Computed values

Formula  Space group  Theory  Remark  Result
Ti6AlBi2  P-62m  r2SCAN meta-GGA  metallic, and in good metals electrons carry most of the heat  bulk over shear modulus 1.92; longitudinal sound speed 5.03 km/s; transverse sound speed 2.79 km/s; mean sound speed 3.11 km/s; Debye temperature 346 K; minimum lattice thermal conductivity 0.82 W/(m K)
NdAg2Ge2  I4/mmm  r2SCAN meta-GGA  -  formation energy -0.5 eV per atom
Na$_2$TlPaTe$_4$  P2/m, no. 10  r²SCAN+rVV10 shifted to the HSE06 gap  -  refractive index at long wavelengths 2.86; electronic permittivity 8.17; refractive index at 589 nm 3.45; birefringence at long wavelengths 0.434; birefringence at 589 nm 0.764; onset of direct absorption at 1 per μm 1.54 eV
Sc$_3$FeAl$_3$Sn$_2$  P$\bar{6}$2m, no. 189  r2SCAN meta-GGA  The state that began with all its spins parallel has lost its moments, and lies 46 meV per spin above this order in r2SCAN, which is far less than parallel spins do in the model. So its spins don't follow the model, and none of these values can be relied on  mean field temperature 457 K; Curie Weiss temperature -576 K; magnon bandwidth 147 meV; fastest magnon speed 89 km/s